NbV3O10 in P4, tetragonal, temperature: 300
functional: Boltzmann equation in r²SCAN+U
mean lattice thermal conductivity at 300 K by the Boltzmann equation in r2SCAN+U: 3.77 W/(m K)
lattice thermal conductivity in r2SCAN+U at 300 K in the worst direction: 1.88 W/(m K)
ratio of the lattice thermal conductivity in r2SCAN+U at 300 K in the best direction to that in the worst: 2.5
mean width of the phonons, as a share of their frequency, in r2SCAN+U at 300 K: 2.8 %
share of the lattice thermal conductivity that is tunnelling between modes at 300 K by the Boltzmann equation in r2SCAN+U: 13.83 %

Sr4Cu2O7 in C2/m, monoclinic, temperature: 300
functional: Boltzmann equation in r²SCAN+U
mean lattice thermal conductivity at 300 K by the Boltzmann equation in r2SCAN+U: 3.14 W/(m K)
lattice thermal conductivity in its worst direction at 300 K by the Boltzmann equation in r2SCAN+U: 2.05 W/(m K)
ratio of the best direction's lattice thermal conductivity to the worst's at 300 K by the Boltzmann equation in r2SCAN+U: 1.86
mean width of the phonons, as a share of their frequency, at 300 K by the Boltzmann equation in r2SCAN+U: 3.08 %
share of the lattice thermal conductivity that is tunnelling between modes at 300 K by the Boltzmann equation in r2SCAN+U: 9.45 %